At the r²SCAN level, tetragonal LaY6Sc (space group P4/mmm, tetragonal) shows a 3d orbital population per Sc atom (occupied states) of 1.6 and an occupied Sc 3d band center relative to the Fermi level of -0.74 eV.
According to r²SCAN, orthorhombic La3Pd5 (space group Cmcm, orthorhombic) has a 5d orbital population per La atom (occupied states) of 2.0, an occupied La 5d band center relative to the Fermi level of -2.56 eV, a 4f orbital population per La atom (occupied states) of 0.2, an occupied La 4f band center relative to the Fermi level of -2.51 eV, a 4d orbital population per Pd atom (occupied states) of 9.3 and an occupied Pd 4d band center relative to the Fermi level of -3.20 eV.
At the r²SCAN level, NdBi2O4I (space group P4/mmm) shows a 5d orbital population per Nd atom (occupied states) of 1.1, an occupied Nd 5d band center relative to the valence band maximum of -3.07 eV, a 6s orbital population per Bi atom (occupied states) of 1.8, an occupied Bi 6s band center relative to the valence band maximum of -8.70 eV, a 6p orbital population per Bi atom (occupied states) of 1.5 and an occupied Bi 6p band center relative to the valence band maximum of -3.59 eV.
According to r²SCAN, trigonal CsLu(SeO4)2 (space group P-3, trigonal) has a 4p orbital population per Se atom (occupied states) of 1.4, an occupied Se 4p band center relative to the valence band maximum of -5.10 eV, a 2p orbital population per O atom (occupied states) of 4.9 and an occupied O 2p band center relative to the valence band maximum of -1.87 eV.
At the r2SCAN+U+rVV10 level, orthorhombic Rb2VCl5 (space group Fmm2, orthorhombic) shows a 4p orbital population per Rb atom (occupied states) of 6.0, an occupied Rb 4p band center relative to the valence band maximum of -9.74 eV, a 3d orbital population per V atom (occupied states) of 3.4, an occupied V 3d band center relative to the valence band maximum of -1.93 eV, a 3p orbital population per Cl atom (occupied states) of 5.6 and an occupied Cl 3p band center relative to the valence band maximum of -2.55 eV.
According to r²SCAN, tetragonal La3Pd2B2N3 (space group I4/mmm, tetragonal) has a 2p orbital population per B atom (occupied states) of 2.0, an occupied B 2p band center relative to the Fermi level of -4.79 eV, a 2p orbital population per N atom (occupied states) of 3.9 and an occupied N 2p band center relative to the Fermi level of -3.73 eV.
According to r2SCAN+U, EuCrF5 (space group P21/c) has a 5d orbital population per Eu atom (occupied states) of 0.7, an occupied Eu 5d band center relative to the Fermi level of -7.06 eV, a 4f orbital population per Eu atom (occupied states) of 6.6, an occupied Eu 4f band center relative to the Fermi level of -0.46 eV, a 3d orbital population per Cr atom (occupied states) of 4.0 and an occupied Cr 3d band center relative to the Fermi level of -4.18 eV.
According to r²SCAN, hexagonal Nb6FeAs2 (space group P-62m, hexagonal) has a 4p orbital population per As atom (occupied states) of 3.5 and an occupied As 4p band center relative to the Fermi level of -4.92 eV.
According to r²SCAN, monoclinic Ti5NbN6 (space group C2/m, monoclinic) has a 3d orbital population per Ti atom (occupied states) of 2.5, an occupied Ti 3d band center relative to the Fermi level of -4.11 eV, a 4d orbital population per Nb atom (occupied states) of 3.5, an occupied Nb 4d band center relative to the Fermi level of -4.40 eV, a 2p orbital population per N atom (occupied states) of 4.2 and an occupied N 2p band center relative to the Fermi level of -5.71 eV.
At the r²SCAN level, monoclinic Sr3Au4In2 (space group C2/m, monoclinic) shows a 5d orbital population per Au atom (occupied states) of 9.8, an occupied Au 5d band center relative to the Fermi level of -4.60 eV, a 5s orbital population per In atom (occupied states) of 1.6, an occupied In 5s band center relative to the Fermi level of -5.34 eV, a 5p orbital population per In atom (occupied states) of 2.6 and an occupied In 5p band center relative to the Fermi level of -2.39 eV.
At the r2SCAN+rVV10 level, orthorhombic Hf4Bi3Te (space group Pmmn, orthorhombic) shows a 5d orbital population per Hf atom (occupied states) of 3.1, an occupied Hf 5d band center relative to the Fermi level of -1.83 eV, a 6s orbital population per Bi atom (occupied states) of 1.7, an occupied Bi 6s band center relative to the Fermi level of -10.74 eV, a 6p orbital population per Bi atom (occupied states) of 3.4 and an occupied Bi 6p band center relative to the Fermi level of -2.45 eV.
At the r2SCAN+rVV10 level, IrWSe4 (space group Cm) shows a 5d orbital population per Ir atom (occupied states) of 7.6, an occupied Ir 5d band center relative to the valence band maximum of -3.98 eV, a 5d orbital population per W atom (occupied states) of 4.8, an occupied W 5d band center relative to the valence band maximum of -3.63 eV, a 4p orbital population per Se atom (occupied states) of 4.3 and an occupied Se 4p band center relative to the valence band maximum of -4.07 eV.
At the r²SCAN level, TiV2S4 (space group C2/m) shows a 3d orbital population per Ti atom (occupied states) of 2.7, an occupied Ti 3d band center relative to the Fermi level of -3.30 eV, a 3d orbital population per V atom (occupied states) of 3.8, an occupied V 3d band center relative to the Fermi level of -1.80 eV, a 3p orbital population per S atom (occupied states) of 4.7 and an occupied S 3p band center relative to the Fermi level of -4.04 eV.
At the r²SCAN level, trigonal potassium hexafluoroplumbate (space group P-3m1, trigonal) shows a 2p orbital population per F atom (occupied states) of 5.6 and an occupied F 2p band center relative to the valence band maximum of -0.86 eV.
At the r2SCAN+rVV10 level, tetragonal Cs3Ge2Br7 (space group I4/mmm, tetragonal) shows a 5p orbital population per Cs atom (occupied states) of 6.0, an occupied Cs 5p band center relative to the valence band maximum of -8.47 eV, a 4s orbital population per Ge atom (occupied states) of 1.9, an occupied Ge 4s band center relative to the valence band maximum of -7.17 eV, a 4p orbital population per Ge atom (occupied states) of 1.7 and a 4p orbital population per Br atom (occupied states) of 5.5.
According to r²SCAN, Ta2FePt9 (space group P4/mmm) has a 5d orbital population per Ta atom (occupied states) of 3.8, an occupied Ta 5d band center relative to the Fermi level of -4.55 eV, a 3d orbital population per Fe atom (occupied states) of 6.4, an occupied Fe 3d band center relative to the Fermi level of -3.73 eV, a 5d orbital population per Pt atom (occupied states) of 8.9 and an occupied Pt 5d band center relative to the Fermi level of -4.23 eV.
According to r2SCAN+rVV10, triclinic C16H15NOS (space group P1, triclinic) has a 2p orbital population per C atom (occupied states) of 2.8, an occupied C 2p band center relative to the valence band maximum of -5.19 eV, a 1s orbital population per H atom (occupied states) of 0.7, an occupied H 1s band center relative to the valence band maximum of -5.83 eV, a 2p orbital population per O atom (occupied states) of 4.6 and an occupied O 2p band center relative to the valence band maximum of -3.84 eV.
At the r2SCAN+rVV10 level, NH4Sn(C2O4)F (space group P21/c) shows a 5p orbital population per Sn atom (occupied states) of 1.1, an occupied Sn 5p band center relative to the valence band maximum of -3.41 eV, a 2p orbital population per C atom (occupied states) of 1.9, an occupied C 2p band center relative to the valence band maximum of -7.08 eV, a 2p orbital population per O atom (occupied states) of 4.7 and an occupied O 2p band center relative to the valence band maximum of -4.07 eV.
At the r²SCAN level, hexagonal Ti3Fe3Ge2Si (space group P-62m, hexagonal) shows a 3d orbital population per Ti atom (occupied states) of 3.0, an occupied Ti 3d band center relative to the Fermi level of -1.98 eV, a 3d orbital population per Fe atom (occupied states) of 6.9, an occupied Fe 3d band center relative to the Fermi level of -2.29 eV, a 4s orbital population per Ge atom (occupied states) of 1.4 and an occupied Ge 4s band center relative to the Fermi level of -9.51 eV.
According to r²SCAN, Am2(CN2)3 (space group C2/m) has a 2p orbital population per N atom (occupied states) of 3.8 and an occupied N 2p band center relative to the Fermi level of -4.38 eV.
According to r²SCAN, Ba3Sn2Ge4 (space group C2/m) has a 5p orbital population per Ba atom (occupied states) of 5.9, an occupied Ba 5p band center relative to the Fermi level of -14.16 eV, a 5s orbital population per Sn atom (occupied states) of 1.5, an occupied Sn 5s band center relative to the Fermi level of -7.50 eV, a 5p orbital population per Sn atom (occupied states) of 3.0 and an occupied Sn 5p band center relative to the Fermi level of -2.74 eV.
At the r²SCAN level, monoclinic Nb3CS3 (space group P2_1/m, monoclinic) shows a 4d orbital population per Nb atom (occupied states) of 4.0, a 2p orbital population per C atom (occupied states) of 3.2, an occupied C 2p band center relative to the Fermi level of -4.79 eV, a 3p orbital population per S atom (occupied states) of 4.5 and an occupied S 3p band center relative to the Fermi level of -4.04 eV.
According to r²SCAN, TbTi2Ga4 (space group I4/mmm) has a 5d orbital population per Tb atom (occupied states) of 2.3, an occupied Tb 5d band center relative to the Fermi level of -2.30 eV, a 3d orbital population per Ti atom (occupied states) of 2.9, an occupied Ti 3d band center relative to the Fermi level of -1.49 eV, a 4s orbital population per Ga atom (occupied states) of 1.1 and an occupied Ga 4s band center relative to the Fermi level of -6.76 eV.
According to r²SCAN, InGa2Al (space group P4/mmm) has a 5s orbital population per In atom (occupied states) of 1.2, an occupied In 5s band center relative to the Fermi level of -4.60 eV, a 5p orbital population per In atom (occupied states) of 1.7, an occupied In 5p band center relative to the Fermi level of -4.21 eV, a 4s orbital population per Ga atom (occupied states) of 1.3 and an occupied Ga 4s band center relative to the Fermi level of -5.21 eV.
According to r²SCAN, Pd2InGa (space group P4/mmm) has a 4s orbital population per Ga atom (occupied states) of 1.0, an occupied Ga 4s band center relative to the Fermi level of -7.69 eV, a 4p orbital population per Ga atom (occupied states) of 2.1 and an occupied Ga 4p band center relative to the Fermi level of -4.21 eV.
According to r2SCAN+U, triclinic Na3Li3Fe2(CO3)2(PO4)2 (space group P1, triclinic) has a 3d orbital population per Fe atom (occupied states) of 6.2, an occupied Fe 3d band center relative to the valence band maximum of -3.30 eV, a 2p orbital population per C atom (occupied states) of 1.4, an occupied C 2p band center relative to the valence band maximum of -7.30 eV, a 3p orbital population per P atom (occupied states) of 1.1 and an occupied P 3p band center relative to the valence band maximum of -6.80 eV.
According to r²SCAN, Ca2RhPtP2 (space group Pmc21) has a 4d orbital population per Rh atom (occupied states) of 8.6, an occupied Rh 4d band center relative to the Fermi level of -2.35 eV, a 5d orbital population per Pt atom (occupied states) of 9.1, an occupied Pt 5d band center relative to the Fermi level of -3.81 eV, a 3p orbital population per P atom (occupied states) of 4.1 and an occupied P 3p band center relative to the Fermi level of -3.47 eV.
According to r²SCAN, monoclinic Ra2BiCmO6 (space group C2/m, monoclinic) has a 6s orbital population per Bi atom (occupied states) of 1.0, an occupied Bi 6s band center relative to the valence band maximum of -9.43 eV, a 6p orbital population per Bi atom (occupied states) of 1.2, an occupied Bi 6p band center relative to the valence band maximum of -4.80 eV, a Cm 6d PDOS per atom integrated over occupied states of 1.4 and an occupied Cm 6d band center relative to the VBM of -3.54 eV.
According to r2SCAN+rVV10, monoclinic Na3Sc2TiTe6 (space group C2/m, monoclinic) has a 3d orbital population per Sc atom (occupied states) of 1.7, a 3d orbital population per Ti atom (occupied states) of 2.7, an occupied Ti 3d band center relative to the valence band maximum of -1.77 eV, a 5s orbital population per Te atom (occupied states) of 1.8, an occupied Te 5s band center relative to the valence band maximum of -10.96 eV and a 5p orbital population per Te atom (occupied states) of 4.9.
According to r²SCAN, Cs2PbZrO4 (space group Pmmn) has a 5p orbital population per Cs atom (occupied states) of 5.9, an occupied Cs 5p band center relative to the valence band maximum of -7.38 eV, a 6s orbital population per Pb atom (occupied states) of 1.7, an occupied Pb 6s band center relative to the valence band maximum of -5.67 eV, a 6p orbital population per Pb atom (occupied states) of 1.2 and an occupied Pb 6p band center relative to the valence band maximum of -2.36 eV.
According to r²SCAN, monoclinic Ba4CePd3O12 (space group C2/m, monoclinic) has a 5p orbital population per Ba atom (occupied states) of 5.9, an occupied Ba 5p band center relative to the valence band maximum of -11.13 eV, a 5d orbital population per Ce atom (occupied states) of 1.6, an occupied Ce 5d band center relative to the valence band maximum of -3.03 eV, a 4f orbital population per Ce atom (occupied states) of 1.0 and an occupied Ce 4f band center relative to the valence band maximum of -1.57 eV.
At the r²SCAN level, hexagonal Tm5In3 (space group P6_3/mcm, hexagonal) shows a 5d orbital population per Tm atom (occupied states) of 1.9, an occupied Tm 5d band center relative to the Fermi level of -1.35 eV, a 5s orbital population per In atom (occupied states) of 1.2, an occupied In 5s band center relative to the Fermi level of -5.50 eV, a 5p orbital population per In atom (occupied states) of 2.6 and an occupied In 5p band center relative to the Fermi level of -1.49 eV.